{"formula": "La₂Mn₂GeSi", "sg": "P4mm", "xc": "r2SCAN meta-GGA", "unit-cell volume [Å³]": 134.9, "number of formula units Z": 1}
{"formula": "Ga₄Al₄As₆BiSb", "sg": "Pm", "xc": "PET-OMAD-S (machine-learned potential)", "unit-cell volume [Å³]": 393.0, "number of formula units Z": 1}
{"formula": "HfAu₂", "sg": "I4/mmm", "xc": "r2SCAN meta-GGA", "unit-cell volume (Z = 2) [Å³]": 109.6}
{"formula": "sodium iron arsenide (NaFeAs)", "sg": "P4/nmm", "xc": "GGA-PBEsol", "unit-cell volume (Z = 2) [Å³]": 103.0, "volume per atom [Å³]": 17.16}
{"formula": "Zr₇TiSi₈", "sg": "Cm", "xc": "r2SCAN meta-GGA", "unit-cell volume [Å³]": 554.7, "number of formula units Z": 2}
{"formula": "WAg", "sg": "Cmmm", "xc": "r2SCAN meta-GGA", "unit-cell volume (Z = 2) [Å³]": 66.20}
{"formula": "Sr₂PCl", "sg": "R-3m", "xc": "DFT-LDA", "unit-cell volume (hexagonal axes, Z = 3) [Å³]": 331.7}
{"formula": "LaPd₅Sn₂", "sg": "I4/mmm", "xc": "DFT-LDA", "unit-cell volume (16 atoms) [Å³]": 279.8}
{"formula": "PbGe₃", "sg": "R3m", "xc": "HSE06 hybrid DFT", "unit-cell volume (hexagonal axes, 24 atoms) [Å³]": 653.5, "volume per atom [Å³]": 27.23}
{"formula": "ordered BiOBr₀.₅I₀.₅", "sg": "P4mm", "xc": "PET-OMat-S+D3(BJ) (machine-learned potential)", "unit-cell volume [Å³]": 135.6, "number of atoms in the cell": 6}
{"formula": "SrMgCuBi2", "sg": "P3m1", "xc": "RPBE", "unit-cell volume [Å³]": 157.2, "number of atoms in the cell": 5, "volume per atom [Å³]": 31.45}
{"formula": "Pb5S3Se2", "sg": "R-3m", "xc": "SevenNet-l3i5 (machine-learned potential)", "unit-cell volume (hexagonal axes) [Å³]": 848.4, "number of formula units Z": 3}